When CuMg3Y3Zn2 (P-62m, No. 189) is calculated with DFT-r2SCAN, the ρλ product along the least favorable axis is 23.6 ×10⁻¹⁶ Ω m².

When InNbTa2 (P4/mmm, No. 123) is calculated with DFT-r2SCAN, the ρλ product along the least favorable axis is 26.0 ×10⁻¹⁶ Ω m².

When Au2BiGe (R3m, No. 160) is calculated with DFT-r2SCAN, the ρλ product along the least favorable axis is 10.6 ×10⁻¹⁶ Ω m².

When NiAs-type scandium monotelluride is calculated with r2SCAN+rVV10, the ρλ product along the least favorable axis is 26.2 ×10⁻¹⁶ Ω m².

When BaLaRu2Ge2 (P4mm) is calculated with DFT-r2SCAN, the ρλ product along the least favorable axis is 29.1 ×10⁻¹⁶ Ω m².

We ran DFT-r2SCAN on C4ScTa2Ti (P2/m, No. 10) and found that its ρλ product along the least favorable axis is 14.0 ×10⁻¹⁶ Ω m².

We ran DFT-r2SCAN on Ag5Ba2S6Yb (C2/m, No. 12) and found that its ρλ product along the least favorable axis is 218 ×10⁻¹⁶ Ω m² and its degree of transport spin polarisation is -19 %.

When Rh13Ru3 (Amm2, No. 38) is calculated with DFT-r2SCAN, the ρλ product along the least favorable axis is 5.65 ×10⁻¹⁶ Ω m².

When PdRu4Sc5 (P4/mmm, No. 123) is calculated with DFT-r2SCAN, the ρλ product along the least favorable axis is 12.7 ×10⁻¹⁶ Ω m².

We ran DFT-r2SCAN on Ni5Pt5V2 (C2/m, No. 12) and found that its ρλ product along the least favorable axis is 17.7 ×10⁻¹⁶ Ω m² and its degree of transport spin polarisation is 6 %.

We ran DFT-r2SCAN on Mo3Nb4Ta4 (C2/m, No. 12) and found that its ρλ product along the least favorable axis is 8.50 ×10⁻¹⁶ Ω m².

We ran DFT-r2SCAN on GaIrNi3 (P21/c, No. 14) and found that its ρλ product along the least favorable axis is 17.7 ×10⁻¹⁶ Ω m² and its degree of transport spin polarisation is 50 %.

We ran DFT-r2SCAN on Pd2SiYb (Pnma, No. 62) and found that its ρλ product along the least favorable axis is 30.8 ×10⁻¹⁶ Ω m² and its degree of transport spin polarisation is 53 %.

We ran r2SCAN+rVV10 on Sb11Sn (P3m1, No. 156) and found that its ρλ product along the least favorable axis is 49.5 ×10⁻¹⁶ Ω m².

When Au2Pd2V (I4/mmm, No. 139) is calculated with DFT-r2SCAN, the ρλ product along the least favorable axis is 20.1 ×10⁻¹⁶ Ω m².

When K2Ga2Sn (I4/mmm) is calculated with DFT-r2SCAN, the ρλ product along the least favorable axis is 91.1 ×10⁻¹⁶ Ω m².

When Al4CaPd2 (P42/mnm, No. 136) is calculated with DFT-r2SCAN, the ρλ product along the least favorable axis is 15.1 ×10⁻¹⁶ Ω m².

We ran DFT-r2SCAN on CoFe2Ti3 (P-3m1, No. 164) and found that its ρλ product along the least favorable axis is 15.6 ×10⁻¹⁶ Ω m² and its degree of transport spin polarisation is 58 %.

When CrVTe4 (C2/m) is calculated with r2SCAN+rVV10, the ρλ product along the least favorable axis is 47.3 ×10⁻¹⁶ Ω m² and the degree of transport spin polarisation is -27 %.

We ran r2SCAN+rVV10 on CaCuVTe3 (P21/m) and found that its ρλ product along the least favorable axis is 98.6 ×10⁻¹⁶ Ω m² and its degree of transport spin polarisation is 56 %.

We ran DFT-r2SCAN on Co2Sc3Zr (Pmc21, No. 26) and found that its ρλ product along the least favorable axis is 36.4 ×10⁻¹⁶ Ω m².

When CrW (Imma, No. 74) is calculated with DFT-r2SCAN, the ρλ product along the least favorable axis is 19.3 ×10⁻¹⁶ Ω m².

When La3Cu4In7 (C2/m) is calculated with DFT-r2SCAN, the ρλ product along the least favorable axis is 38.2 ×10⁻¹⁶ Ω m².

We ran DFT-r2SCAN on ErGa4Ni (Cmcm, No. 63) and found that its ρλ product along the least favorable axis is 25.6 ×10⁻¹⁶ Ω m².